DFT results

Ga3La3Si2 (No. 63) was studied in r2SCAN, where its absorption of a small sphere in water (400 to 700 nm) equals 14 μm²/μm³ and its absorption of a small sphere in water (700 to 1350 nm) equals 6.3 μm²/μm³.
Sr2Pd2Al3 (C2/m) was studied in r2SCAN, where its absorption of a small sphere in water (400 to 700 nm) equals 26 μm²/μm³ and its absorption of a small sphere in water (700 to 1350 nm) equals 7.2 μm²/μm³.
Within r2SCAN, AlPt6Ge (No. 121) is found to have an absorption of a small sphere in water (400 to 700 nm) of 11 μm²/μm³ and an absorption of a small sphere in water (700 to 1350 nm) of 3.6 μm²/μm³.
Ag2RhSc3 (No. 65) was studied in r2SCAN, where its absorption of a small sphere in water (400 to 700 nm) equals 25 μm²/μm³ and its absorption of a small sphere in water (700 to 1350 nm) equals 8.3 μm²/μm³.
Within r2SCAN, YAsSe (Pnma) is found to have an absorption of a small sphere in water (400 to 700 nm) of 13 μm²/μm³ and an absorption of a small sphere in water (700 to 1350 nm) of 3.3 μm²/μm³.
La6Ni6P17 (I-43m) was studied in r2SCAN, where its absorption of a small sphere in water (400 to 700 nm) equals 9.7 μm²/μm³ and its absorption of a small sphere in water (700 to 1350 nm) equals 2.7 μm²/μm³.
Within r2SCAN, Ca2LaIr2 (Immm) is found to have an absorption of a small sphere in water (400 to 700 nm) of 15 μm²/μm³ and an absorption of a small sphere in water (700 to 1350 nm) of 5.5 μm²/μm³.
Within r2SCAN, In8CaLi4 (No. 139) is found to have an absorption of a small sphere in water (400 to 700 nm) of 11 μm²/μm³ and an absorption of a small sphere in water (700 to 1350 nm) of 2.8 μm²/μm³.
C10H4AgN2S8 (No. 58) was studied in r2SCAN+rVV10, where its absorption of a small sphere in water (400 to 700 nm) equals 2.6 μm²/μm³ and its absorption of a small sphere in water (700 to 1350 nm) equals 5.3 μm²/μm³.
Ga3AuY3Ge2 (No. 189) was studied in r2SCAN, where its absorption of a small sphere in water (400 to 700 nm) equals 11 μm²/μm³ and its absorption of a small sphere in water (700 to 1350 nm) equals 4.9 μm²/μm³.
Within r2SCAN, Sn3Ir4La2Ge (No. 115) is found to have an absorption of a small sphere in water (400 to 700 nm) of 18 μm²/μm³ and an absorption of a small sphere in water (700 to 1350 nm) of 5.8 μm²/μm³.
Within r2SCAN, SrPt (P63/mmc) is found to have an absorption of a small sphere in water (400 to 700 nm) of 18 μm²/μm³ and an absorption of a small sphere in water (700 to 1350 nm) of 7.6 μm²/μm³.